Calculated properties

formula  space group  method  remark  energy of mixing from LiLuTe2 and AgLuTe2 in the P-3m1 structure [meV/atom]
LiAg3Lu4Te8  P-3m1, No. 164  DFT (LDA)  doubtful: it includes the strain energy of another functional's geometry  -8.970